Simulation summary

Pnma CaZrO3(010)/Fm-3m Al(100); r2SCAN+rVV10 (remark: it rests on a soft mode; an idealized interface; this method failed its lab check); inverse interface capacitance with relaxed ions -1.4 m²/F; added equivalent oxide thickness with relaxed ions -0.5 Å
Pnma YScO3(100) on Im-3m W(110); r2SCAN+rVV10 (remark: carriers leaked into the film; an idealized interface; this method failed its lab check); inverse interface capacitance with relaxed ions -0.6 m²/F; added equivalent oxide thickness with relaxed ions -0.2 Å
P4/nmm LaOF(100)/Pm-3m NiAl(110); r2SCAN+rVV10 (remark: an idealized interface; this method failed its lab check); inverse interface capacitance with relaxed ions 1.1 m²/F; added equivalent oxide thickness with relaxed ions 0.4 Å
R-3c LaAlO3(01-12) (distorted by relaxation)/single-layer WS2; r2SCAN+rVV10 (remark: an idealized interface; this method failed its lab check); inverse interface capacitance with relaxed ions 5.7 m²/F; added equivalent oxide thickness with relaxed ions 2.0 Å